rhombohedral HgIn(10-14)/cubic SrS(100) stack, lattice match 2; r²SCAN+rVV10 (remark: this method failed a lab check: work of separation); work of separation W_sep: 0.550 J m-2
tetragonal Zr9S2(101)/hexagonal Mg(0001) stack; r²SCAN+rVV10; work of separation W_sep: 1.75 J m-2; shortest film–substrate distance: 2.55 Å; ΔΦ (Zr9S2 relative to Mg): -0.364 eV
trigonal PtSe2(0001)/orthorhombic Cu2CdGeS4(010) stack; r²SCAN+rVV10 (remark: this method failed a lab check: work of separation); work of separation W_sep: 0.414 J m-2
tetragonal TiAlN2(001) [rock salt (100)]/cubic YSe(100) stack; r²SCAN+rVV10; work of separation W_sep: 1.30 J m-2; shortest film–substrate distance: 2.62 Å; ΔΦ (TiAlN2 relative to YSe): -1.00 eV
cubic NaBr(100)/B1 LiH(100) stack; r²SCAN+rVV10; work of separation W_sep: 0.229 J m-2; shortest film–substrate distance: 2.48 Å; interface dipole: 0.271 eV
P213 CoSi(110) on I-42d CuAlTe2(110); r²SCAN+rVV10 (remark: this method failed a lab check: work of separation); work of separation W_sep: 1.15 J m-2
Cmce Ga(111) on Fm-3m CaS(100); r²SCAN+rVV10 (remark: this method failed a lab check: work of separation); work of separation W_sep: 0.718 J m-2
CrB-type NiB(010)/orthorhombic NiSi(111) stack; r²SCAN+rVV10; work of separation W_sep: 3.17 J m-2; shortest film–substrate distance: 1.94 Å; ΔΦ (NiB relative to NiSi): 0.490 eV